First-principles data

- indium nitride (space group P63/mmc, #194): PBE unit cell volume 53.42 Å³, number of formula units Z 2
- nickel chlorate (space group P21, #4): r2SCAN+U unit cell volume (Z = 4) 493.6 Å³
- TaCr2Mn (space group F-43m, #216): N12 unit cell volume (16 atoms) 200.6 Å³, volume per atom 12.54 Å³
- CsMgAlF6 (space group Imma, #74): r²SCAN unit cell volume 506.2 Å³, number of formula units Z 4
- Ti5ZnAl2 (space group I4/mmm): r²SCAN unit cell volume 257.4 Å³, number of atoms in the cell 16, volume per atom 16.09 Å³
- Ta3Zn (space group Pm-3n): BEEF-vdW unit cell volume 139.5 Å³, number of formula units Z 2
- zinc silicon nitride (space group R3m, #160): PBEsol unit cell volume (hexagonal axes, Z = 3) 125.5 Å³
- lutetium tantalate (space group P-4m2, #115): PET-OMat-S (machine-learned potential) unit cell volume (Z = 1) 67.50 Å³, volume per atom 11.25 Å³